| crystal | space group | functional | remark | result |
|---|---|---|---|---|
| TbTm₂NbO₇ | Cm, no. 8 | PBE | 4f moments left out | total magnetic moment per formula unit 0.00 μB |
| Cs3Pb2CuCl9 | P-3m1 | r²SCAN+rVV10 | - | total spin moment 0.00 μB per formula unit |
| Sc₃MgRh₄ | Im3̄m, no. 229 | r2SCAN | - | magnetic moment 0.00 μB/formula unit |
| Sr5FeTi4O15 | C2/m | r²SCAN+U | - | magnetic moment 0.00 μB/formula unit |
| ZrWSe₄ | P2₁/m, no. 11 | r²SCAN+rVV10 | - | total magnetic moment 0.00 μB per formula unit |
| half-Heusler MnPdSb | F4̄3m, no. 216 | PBE | - | net moment 4.08 μB/formula unit |
| Fe₃RuCoNi₂ | Amm2, no. 38 | r2SCAN | another spin order may be lower | net magnetic moment 13.01 μB per formula unit |
| Bi₃Mo₄As₃Te₈ | P3, no. 143 | r²SCAN+rVV10 | - | total spin moment per formula unit 0.00 μB |
| Sr₃Cu₄Zn₄ | Immm, no. 71 | r2SCAN | - | total magnetic moment per formula unit 0.00 μB |
| Bi₆Cu₂ThO₈I₂Cl₆ | I4/mmm, no. 139 | HSE06+D3 | - | net magnetic moment 0.00 μB per formula unit |
| SrPbLa₂CoTe₂O₁₂ | R3, no. 146 | r²SCAN+rVV10 | another spin order may be lower | net magnetic moment 3.00 μB per formula unit |
| LaAg₂O₄ | C2/c, no. 15 | r2SCAN | - | magnetic moment 0.00 μB per formula unit |